Calculated properties

Calculations on Y6Si2AsSe3 [C2/m] with r2SCAN meta-GGA yield a ħω_p (intraband, unscreened) of 3.25 eV, a minimum unscreened plasma energy over polarizations of 3.08 eV, a lowest plasmon energy ħω_pl of 0.83 eV, an optical transparency window width ΔE above the plasmon of 0.00 eV, a solar absorptance at zero transmittance of 63 % and a visible light transmittance of a 10 nm film of 45 %.

With r2SCAN+U+rVV10, we obtain for Mn5O12Sn [C2/m] (absolute temperature 300 K) a single-grain lattice thermal conductivity κ_l (a axis, 100 nm grain) of 40 W/m-K, an intragrain lattice thermal conductivity along b for a grain size of 100 nm of 37 W/m-K and a c-axis lattice thermal conductivity of a single 100 nm grain of 2.2 W/m-K.

With HSE06 hybrid DFT, we obtain for AgAlSiTe4 [I-4] a calculated E_g^dir of 2.43 eV.

With r2SCAN + SOC, we obtain for AgCu2Se4Ta [P-42m] a 900 K thermoelectric power (TEP) without doping of 224 uV/K.

With optB88-vdW, we obtain for O3SZn4 [I-42m] (ε_[110] = +0.8%, uniaxial) a hole conductivity effective mass (directional harmonic mean) of 0.435 mₑ.

With r2SCAN+U, we obtain for cubic perovskite MnO3Sr a mean Sr Bader volume of 14.5 Å³, a mean Mn Bader volume of 6.5 Å³ and a mean O Bader volume of 11.2 Å³.

With r2SCAN+rVV10, we obtain for Br3ClINb [P-1] a DOS-weighted average of E − E_VBM over occupied Cl 3p states of -2.30 eV.

Calculations on AgBrK2O [P4/mmm] with GAM yield a lowest ω_opt(Γ) (< 0 if imaginary) of 45.30 cm⁻¹, a mean high-frequency relative permittivity of 3.398, a n_∞ (orientational average) of 1.843 and a refractive index difference n_e − n_o of 0.232.